Simulation summary

HgMg2SeTe2 (Imm2) by PET-MAD-S 1.6+D3(BJ) (machine-learned potential) → cell volume 377.3 Å³, number of atoms in the cell 12
wurtzite indium nitride by vdW-DF-cx → cell volume 64.28 Å³, number of formula units Z 2, volume per atom 16.07 Å³
c-boron arsenide by LDA → cell volume 107.0 Å³, number of formula units Z 4
AgTaF6 (silver hexafluorotantalate) (C2/m) by r2SCAN → cell volume (16 atoms) 259.7 Å³
Cu2HgS2Se2Si (C2) by r2SCAN → cell volume (16 atoms) 331.7 Å³
NiPd5Sr3 (P-3m1) by r2SCAN → cell volume (18 atoms) 353.0 Å³
CoCuFe3Pd (P3m1) by EAM (force field) → cell volume (6 atoms) 73.11 Å³, volume per atom 12.19 Å³
CrHfN3Nb (C2/m) by PBEsol (remark: not the ground state) → cell volume 246.2 Å³, number of formula units Z 4, volume per atom 10.26 Å³
AgGe3S8F48 (C2/m) by r2SCAN+rVV10 → cell volume 1682 Å³, number of atoms in the cell 120, volume per atom 14.02 Å³
AsCoNi (P4/nmm) by PBEsol → cell volume 72.00 Å³, number of formula units Z 2, volume per atom 12.00 Å³
CaCl4Mn (P2/c) by r2SCAN+U+rVV10 → cell volume (12 atoms) 293.5 Å³
AuK3Se2 (R-3c) by PBEsol+D3(BJ) → cell volume (hexagonal axes, Z = 6) 1147 Å³
HfVW2 (F-43m) by HSE06 → cell volume (16 atoms) 260.7 Å³
KBaHf2O6 (Fm-3m) by HSE06 → cell volume 578.3 Å³, number of atoms in the cell 40, volume per atom 14.46 Å³
BIn4P5 (R3m) by PBEsol → cell volume (hexagonal axes, Z = 3) 679.3 Å³
K6CaI8 (Fm-3m) by r2SCAN+rVV10 → cell volume (Z = 4) 2696 Å³
Ir4P4S3Te (R3) by r2SCAN0 → cell volume (hexagonal axes) 568.2 Å³, number of formula units Z 3
ZrZn5 (Cmmm) by r2SCAN → cell volume 187.7 Å³, number of formula units Z 2
delta3-molybdenum mononitride by LDA → cell volume 155.5 Å³, number of atoms in the cell 16, volume per atom 9.716 Å³
IrSiZr (P-62m) by r2SCAN → cell volume (9 atoms) 143.7 Å³
NiAg6Al (P4/mmm) by r2SCAN → cell volume 128.3 Å³, number of formula units Z 1
La6S2Sb3Se (C2/m) by r2SCAN → cell volume (Z = 2) 748.7 Å³, volume per atom 31.20 Å³
AgCdCsO2 (C2/m) by r2SCAN → cell volume (Z = 4) 428.3 Å³, volume per atom 21.41 Å³
CNO2Sc4 (I4/mmm) by r2SCAN → cell volume (16 atoms) 183.4 Å³, volume per atom 11.46 Å³